DFT results

Calculations on AcAu2Cd4 in P42/mnm with r²SCAN yield an energy of formation of -0.47 eV per atom.
With r2SCAN+rVV10, we obtain for AsBi3Te6 in Pm, monoclinic a bulk modulus of 29 GPa.
With r2SCAN+rVV10, we obtain for C22H32S4 in P-1, triclinic an energy above hull of 104 meV/atom, a cohesive energy of 4.50 eV/atom and a density of 1.39 g/cm³.
With r²SCAN, we obtain for the neutral V(Sr) defect in Ag4Sr3Zn4 in Immm, orthorhombic (Sr-rich) a defect formation energy of 2.38 eV.
With r²SCAN, we obtain for Co4Ga3Sc in P4/mmm, tetragonal an energy of formation of -0.28 eV per atom.
With GGA-PBEsol, we obtain for Nb5W in Cmmm, orthorhombic a lowest optical phonon at the zone centre (negative if imaginary) of 113.8 cm⁻¹.
Calculations on Au on Ta's site in amorphous Ta2O5 with HSE06 (remark: this method missed its lab check; a learned potential made the glass) yield a standard deviation over sites of the vertical level above valence band (charge -4 to -3) of 0.16 eV.
Calculations on Cu2MgSe3SiTe in Cm, monoclinic with r²SCAN yield a refractive indices for light polarised (along b) of 2.716, a refractive indices for light polarised (at θ = 86° from z and φ = 180° from x) of 2.749 and a refractive indices for light polarised (at θ = 4° from z and φ = 0° from x) of 2.880.
With HSE06, we obtain for the Sb(Si) defect (next to 2 Ag and 1 Si) in Ag2Si4Y3 in C2/m, monoclinic (1 in 12) a density of states within about 0.4 eV of the Fermi level of 0.286 states/eV per atom.
With r2SCAN+rVV10 with HSE06 band edges, we obtain for Te on Ga's site in defect chalcopyrite ZnGa2Te4 in I-4 (site 2c at 0 0.5 0.25) a zero phonon line (hole capture at charge -1) of 1.03 eV, a relaxation energy (hole capture at charge -1) of 0.19 eV, a mean phonon energy (hole capture at charge -1) of 15 meV, a lower bound on the Huang Rhys factor (hole capture at charge -1) of 12.7, a classical barrier to nonradiative capture (hole capture at charge -1) of 0.91 eV and an emission peak if radiative (hole capture at charge -1) of 0.84 eV.
With r2SCAN+U, we obtain for Mn3FeCr8O16 in Cm an effective density of valence states at 300 K of 9.5e+20 per cm³, a distance to the next valence band of its spin of 0.68 eV and a distance to the valence top of the other spin of 0.73 eV.
With r²SCAN, we obtain for CrV5 in Cmmm, orthorhombic a mean field temperature of 482 K and a Curie Weiss temperature of -531 K.